compound  symmetry  system  functional  theoretical energy band gap [eV]
HfZrTi2Ni4Ge4  Pm, No. 6  +2.25% [010]/[001] shear strain  r2SCAN+rVV10  0.66